Computed values

[DFT-r2SCAN] NaPt₃O₄ (Pm3̄n), N replacing O (N_O), site fraction 1/16: energy of substitution = 2.52 eV